Simulation summary

Compound; Space group; Method; Molar heat capacity at constant volume at 50 K [J/(mol K)]; Molar heat capacity at constant volume at 100 K [J/(mol K)]; Molar heat capacity at constant volume at 200 K [J/(mol K)]; Molar heat capacity at constant volume at 298 K [J/(mol K)]; Molar heat capacity at constant volume at 600 K [J/(mol K)]; Molar heat capacity at constant volume at 1000 K [J/(mol K)]
NaVF₄; No. 14; r²SCAN+U; 23.4; 61.2; 105.6; 125.4; 142.8; 147.0
Sc₃SnO; No. 127; r2SCAN; 24.0; 63.5; 100.5; 112.5; 121.5; 123.5
eta-carbide Mo₃Co₃C; -; r2SCAN; 35.0; 89.6; 135.1; 152.6; 168.0; 172.2
Ba₃LaIrO₆; No. 167; r2SCAN; 62; 130; 206; 238; 264; 271
GeSi₂O₆; No. 15; r2SCAN; 22.5; 54.9; 106.2; 140.4; 190.8; 210.6
Zr2Br3Cl3; P-62m; r²SCAN+rVV10; 76.8; 134.4; 176.8; 188.0; 196.8; 198.4
Na₂PtO₂; No. 71; r2SCAN; 19.5; 50.5; 86.5; 103.0; 118.5; 122.5
Y₂ScSbO₇; No. 74; r2SCAN; 29; 85; 167; 210; 254; 267
BaNi₄O₈; No. 166; r²SCAN+U; 30; 72; 168; 230; 295; 313
La3WO6(BO3); P63; r2SCAN; 52; 122; 210; 259; 316; 336
LiAsSe₂; No. 9; r2SCAN; 35.6; 67.2; 88.8; 94.4; 98.4; 99.2
LiLa₄AuO₈; No. 65; r2SCAN; 57; 141; 246; 293; 333; 343
SnP₂O₆ (stannous metaphosphate); No. 9; r2SCAN; 36.9; 70.2; 116.1; 145.8; 191.7; 210.6
PtTe2F; C2/m; r²SCAN+rVV10; 35.2; 68.8; 89.2; 94.4; 98.4; 99.2
TeO3; R-3c; r2SCAN; 5.6; 23.2; 53.6; 70.8; 90.4; 96.0
SrNi2(AsO4)2; R-3; r²SCAN+U; 44; 108; 194; 242; 296; 313